First-principles data

Calculations on SrPd5 (space group P6/mmm) with r2SCAN yield a unit-cell volume (6 atoms) of 111.4 Å³.